Calculated properties

orthorhombic HfRu6Ga5 in #65, 99Ru Mössbauer spectrum | r²SCAN | average isomer shift relative to Ru metal: -0.53 mm/s
monoclinic BaRu3O9 in #11, 99Ru Mössbauer spectrum | r²SCAN | average isomer shift relative to Ru metal: 0.10 mm/s
MgZn2-type ScRu2, 99Ru Mössbauer spectrum | r²SCAN | average isomer shift relative to Ru metal: 0.19 mm/s
tetragonal Hf2Ru5InB2 in #127, 99Ru Mössbauer spectrum | r²SCAN | average isomer shift relative to Ru metal: -0.28 mm/s
ScTa2Ru3 in P4/mmm, 99Ru Mössbauer spectrum | r²SCAN | average isomer shift relative to Ru metal: -0.05 mm/s
tetragonal Sc4ZrRu5 in #123, 99Ru Mössbauer spectrum | r²SCAN | average isomer shift relative to Ru metal: -0.11 mm/s
orthorhombic Ti3Ru4Ge in #47, 99Ru Mössbauer spectrum | r²SCAN | average isomer shift relative to Ru metal: -0.18 mm/s
Ta5Ru6Cu in Immm, 99Ru Mössbauer spectrum | r²SCAN | average isomer shift relative to Ru metal: -0.10 mm/s